r²SCAN gives Cs3K3HgF8 (space group R-3m) an E_hull of 37 meV/atom, a cohesive energy per atom of 3.45 eV per atom, a calculated density of 4.13 g/cm³ and a ΔEf with SOC of -2.636 eV per atom. r2SCAN+rVV10 gives Ba2InSe4 (space group P-1) an E_hull of 2 meV/atom, a cohesive energy per atom of 4.23 eV per atom and a calculated density of 5.30 g/cm³. r2SCAN+U gives double perovskite Ca2CoReO6 an E_hull of 0.0 meV/atom, a calculated density of 6.06 g/cm³ and a ΔEf with SOC of -2.429 eV per atom. r²SCAN predicts that BaPdNpO6 (space group P-31c) has an E_hull of 64 meV/atom, a cohesive energy per atom of 5.34 eV per atom, a calculated density of 6.55 g/cm³ and a ΔEf with SOC of -2.313 eV per atom.